DFT results

Compound  Space group  Functional  Computed minimum direct band gap [eV]
orthorhombic In4Te2Se  Pnnm, No. 58  r2SCAN+rVV10  0.16